Simulation summary

Within HSE06 hybrid DFT, the (10-10) face of Hf2As (P-62m) (18.7 Å thick layer) is found to have a calculated band-gap energy of 0.00 eV.